## TlPbGaS3 (Cmcm)
r²SCAN+rVV10 results
me*[100]: 0.24 m_e
electron m* (∥ c): 0.50 m_e
electron m* (∥ b): 0.87 m_e

## MnS6Sc2Zr (R3, no. 146)
r²SCAN results
electron eff. mass (ab plane): 1.6 m_e
electron m* (∥ c): 4.1 m_e